At the MEAM (force field) level, intermetallic Ni3Cu (#12) shows a cell volume V of 89.03 Å³ and a number of atoms in the cell of 8.
At the r²SCAN+rVV10 level, Ga3LiAs2Te2 (#115) shows a cell volume V of 204.7 Å³ and a number of atoms in the cell of 8.
According to r²SCAN+rVV10, Li2BaGeS4 (I-42m) has a cell volume V (16 atoms) of 356.0 Å³ and a volume per atom of 22.25 Å³.
At the r²SCAN+D4 level, P2Br3Cl4 (#2) shows a cell volume V of 571.7 Å³ and a number of atoms in the cell of 18.
At the r2SCAN level, Ag3TaO4 (C2/c) shows a cell volume V (Z = 8) of 889.6 Å³ and a volume per atom of 13.90 Å³.
At the LDA level, the rubidium cesium zinc oxide RbCsZnO2 (#107) shows a cell volume V (10 atoms) of 233.9 Å³.
According to r2SCAN, PdZn (C2/m) has a cell volume V (8 atoms) of 113.0 Å³.
At the r2SCAN level, the indium aluminum nitride In3Al2N5 (#33) shows a cell volume V of 546.0 Å³ and a number of formula units Z of 4.
At the HSE06 level, the tantalum vanadium boride Ta2VB4 (#71) shows a cell volume V (Z = 2) of 136.3 Å³.
According to r²SCAN+rVV10, the barium bismuth sulfide Ba4Bi2S (#55) has a cell volume V (14 atoms) of 612.4 Å³.
At the r2SCAN level, the calcium cerium titanium phosphide Ca3Ce2TiP6 (#12) shows a cell volume V of 550.6 Å³ and a number of formula units Z of 2.
At the LDA level, stannite-type SnZnCu2Se4 shows a cell volume V of 357.3 Å³ and a number of formula units Z of 2.
According to BEEF-vdW, intermetallic TaAl6 (#12) has a cell volume V of 232.2 Å³, a number of formula units Z of 2 and a volume per atom of 16.59 Å³.
At the r2SCAN level, LaYCu4 (Immm) shows a cell volume V of 232.6 Å³, a number of atoms in the cell of 12 and a volume per atom of 19.38 Å³.
According to rigid-ion Morse (force field), MgAl2SnO6 (R32) has a cell volume V (hexagonal axes, Z = 3) of 286.8 Å³ and a volume per atom of 9.560 Å³.
At the r2SCAN level, half-Heusler BiNiLu shows a cell volume V of 257.3 Å³ and a number of formula units Z of 4.
According to r2SCAN, intermetallic Ir2Cu3 (#12) has a cell volume V (10 atoms) of 128.6 Å³.
According to MACE-MPA-0 (machine-learned potential), skutterudite FeSb3 has a cell volume V of 762.1 Å³ and a number of formula units Z of 8.
At the r²SCAN+D3(BJ) level, Ti3Mo3AgAl (R3) shows a cell volume V (hexagonal axes) of 375.1 Å³ and a number of formula units Z of 3.
According to PBE, intermetallic Sr13Co2Al12 (#12) has a cell volume V (54 atoms) of 1578 Å³.
According to r²SCAN+rVV10, Mg3Sc6Hf2Te16 (R3m) has a cell volume V (hexagonal axes, Z = 3) of 2562 Å³ and a volume per atom of 31.63 Å³.
According to PBEsol, In5AlN3P3 (P3m1) has a cell volume V (12 atoms) of 230.6 Å³.
According to r2SCAN, NaCuMn3Se4 (Cm) has a cell volume V (36 atoms) of 864.4 Å³ and a volume per atom of 24.01 Å³.
At the r²SCAN+rVV10 level, C13H11NO5S (#2) shows a cell volume V (Z = 2) of 611.9 Å³ and a volume per atom of 9.870 Å³.